First-principles data

formula  space group  case  method  remark  result
C₃NSc₅  P6₃mc  under +3% shear between [0001] and [11̄00]  r2SCAN  -  strain energy 2.009 meV atom⁻¹; shear stress τ 1.412 GPa
LaPtAuAl5  Imm2  -  r2SCAN  -  mean Bader basin volume V_Bader of La 22.7 Å^3; mean Bader basin volume V_Bader of Pt 37.5 Å^3; mean Bader basin volume V_Bader of Au 35.6 Å^3; mean Bader basin volume V_Bader of Al 11.1 Å^3
melt-quenched amorphous Ge₀.₁₆Sb₀.₂₁Se₀.₄S₀.₂₃  -  -  r2SCAN+rVV10  a learned potential made the glass  specific mass 4.27 g cm⁻³
AgUVO₆ (silver uranium vanadium oxide)  P2₁/c  -  HSE06  -  computed lowest direct bandgap 3.38 eV; computed band gap including spin-orbit coupling 3.20 eV; computed minimum vertical band gap in the presence of SOC 3.20 eV
Cr-Al compound Cr₄Al₃  I4/mmm  -  r2SCAN  -  bulk modulus K 99 GPa
Nb-Al compound Nb₂Al₃  Fdd2  -  r2SCAN  -  ε2^inter(3 eV) 16; ε2^inter(5 eV) 12
BaNb₂O₄ (barium niobium oxide)  Pbcm  -  r2SCAN  -  Fröhlich α (holes) 0.764; polaron binding energy for holes 27 meV; polaron-renormalised hole mass 0.64 m0; ⟨ħω_LO⟩ 35 meV
Ba₂LiCuAs₂ (barium lithium copper arsenide)  Amm2  superlattice with 2/2 periodicity  r2SCAN  -  formation energy from the elements -0.9 eV/atom
HfTiN (hafnium titanium nitride)  P3m1  -  HSE06  -  computed energy gap 0.0 eV
monoclinic chromium(III) iodide  -  -  r2SCAN+U+rVV10  -  specific heat at constant volume at 298 K 0.223 J g⁻¹ K⁻¹
Ba₃YB₂₄ (barium yttrium boride)  P4/mmm  -  r2SCAN  -  shear modulus 125 GPa; Young's modulus of elasticity 297 GPa; Poisson ratio (ν) 0.19; volumetric mass density 4.20 g cm⁻³; bulk modulus of elasticity 159 GPa; universal anisotropy index (5G_V/GR + KV/KR − 6) 0.82
Mg4SnSe6  Cc  Sn on Mg's site, site 4a at 0.13 0.1 0.79  r2SCAN+rVV10 with HSE06 band edges  further charges may be stable  ZPL (e⁻ capture at q = +1) 1.63 eV; Franck-Condon shift dFC for capture of an electron by a center of charge +1 0.51 eV; mean phonon energy of the q → q − 1 electron-capture transition with q = +1 22 meV; Huang–Rhys factor (lower bound) for electron capture in the +1 charge state 22.7; classical CC-diagram barrier to nonradiative electron trapping by a defect of charge +1 0.62 eV; luminescence peak if a centre of charge +1 captures an electron radiatively 1.12 eV
Cs2NiP2S6  P21/c  at 300 K  r2SCAN+rVV10  -  median velocity of phonons carrying heat along the worst-conducting direction 1.3 km s⁻¹; median relaxation time of heat-carrying phonons along the lowest-κ direction 13 ps
CsNa2AsSe4  I-42m  -  RS-DDH  -  computed direct gap Eg,dir 2.711 eV
CCl₇Tc  P1̄  -  r2SCAN+rVV10  -  largest local moment 1.86 Bohr magnetons; volume magnetization μ0M 0.00 T; FM stabilisation energy against the most favourable competing order -3 meV per magnetic atom
ZrTi3Cu2  P4mm  (101) surface, ending in half a plane of Cu over 2 Ti  r2SCAN  -  WF 3.8 eV
CsGdMgTe₃ (cesium gadolinium magnesium telluride)  Cmcm  -  r2SCAN+rVV10  -  occupied Te 5s band centre relative to the VBM -10.09 eV; 5p orbital population per Te atom (occupied states) 4.9; occupied Te 5p band centre relative to the VBM -1.55 eV
double perovskite InO₆Sr₂Ta  -  -  r2SCAN  -  F_vib(50 K) 57 meV atom⁻¹; F_vib(100 K) 54 meV atom⁻¹; F_vib(200 K) 43 meV atom⁻¹; F_vib(298 K) 22 meV atom⁻¹; F_vib(600 K) -77 meV atom⁻¹; F_vib(1000 K) -266 meV atom⁻¹
ThS₂ (100)/tetragonal BaTiO₃ (100) interface, lattice match 2  -  -  r2SCAN+rVV10  -  work of separation 1.21 J/m²; shortest interfacial contact distance 2.26 Å; interface dipole 1.41 eV
BaMg₅As₄ (barium magnesium arsenide)  P3̄m1  Ba antisite on the Mg site (Ba(Mg)), Wyckoff position 1b at (0, 0, 0.5), most favourable chemical potential limit for the defect  r2SCAN with HSE06 band edges  -  energy of formation for net charge 0 with the electron chemical potential at the VBM 0.94 eV
As₃Fe₂Se  Pm  -  r2SCAN  -  elastic constant C44 82.3 GPa; elastic constant C55 138 GPa; elastic constant C66 130 GPa; elastic constant C15 5.7 GPa; elastic constant C25 3.0 GPa; elastic constant C35 2.0 GPa
Ce₄MoO₁₀ (cerium molybdenum oxide)  R3̄m  -  r2SCAN+U  -  Mo–O nearest-neighbor distance 2.09 Å; Ce–O nearest-neighbor distance 2.32 Å
AmCdBi2  I4/mmm  -  r2SCAN+rVV10  One compound that might be among its lowest competing phases, Am21Cd4Bi18 (structure by analogy, space group C2/m, with 86 atoms in its primitive cell), went uncalculated, so the energy above the hull may be too low  distance to the convex hull 0.0 meV atom⁻¹
Y₂FeNiC (yttrium iron nickel carbide)  P4/mmm  -  r2SCAN  -  net spin moment 0.0 Bohr magnetons per atom
Ba-Pd-Au compound Ba₃Pd₂Au₄  C2/m  -  r2SCAN  metallic, and in good metals electrons carry most of the heat  Pugh's ductility index (B/G) 2.95; speed of sound (longitudinal) 2.88 km s⁻¹; shear sound velocity 1.39 km s⁻¹; mean sound speed 1.57 km s⁻¹; Debye temperature θD 154 K; minimum phonon thermal conductivity 0.34 W m-1 K-1
Rh-Ti-Ga compound Rh₂TiGa  I4/mmm  -  r2SCAN  metallic, and in good metals electrons carry most of the heat  electronic heat conductivity λe at room temperature by the Wiedemann–Franz–Lorenz law 26 W m-1 K-1; Pugh's ductility index (B/G) 2.22; speed of sound (longitudinal) 6.03 km s⁻¹; shear sound velocity 3.20 km s⁻¹; mean sound speed 3.58 km s⁻¹; Debye temperature θD 441 K; minimum phonon thermal conductivity 1.2 W m-1 K-1
Mg-Cu-Zn compound Mg₃CuZn₂  Cmmm  -  r2SCAN  -  L* (CIELAB colour) 94; CIELAB red-green coordinate a* 1; b* (CIELAB color) 3; CIELAB chroma C* 3
La-Ag-Au compound La₄Ag₃Au  Pm  -  r2SCAN  -  bulk modulus K 57 GPa
Zn₃InAlO₆ (zinc indium aluminum oxide)  R3m  electrons in the conduction band  r2SCAN+SOC  -  thermopower at 600 K for a doping level of 1e+18 cm⁻³ -420 μV/K; thermopower at 600 K for a doping level of 1e+19 cm⁻³ -229 μV/K; thermopower at 600 K for a doping level of 1e+20 cm⁻³ -78 μV/K
P63/mmc Hf(10-11) on Fm-3m PbSe(100)  -  -  r2SCAN+rVV10  this method failed a lab check: work of separation  work of separation 2.71 J/m²
C₁₆H₁₀Cl₄O₆Zn  P1̄  F substitutional on O (F(O)), atomic position 2i: 0.03, 0.97, 0.68  HSE06  further charges may be stable  (1+/1−) level relative to the valence band maximum 1.70 eV; (1+/1−) level's depth below the conduction band minimum 2.59 eV
LaBiO3  P21/c  -  r2SCAN+SOC  -  hole-band spin splitting 0.00 meV; VB spin-splitting coefficient α 0.00 eV Å; spin splitting ΔCB 0.00 meV; coefficient α of the linear-in-k spin splitting in the conduction band 0.00 eV Å